Calculations on Fe₆TeO₁₂ in R-3, no. 148 (transition: Néel) with HSE06 fit to orders yield a θ_CW (HSE06, fit to magnetic configurations) of -562 K.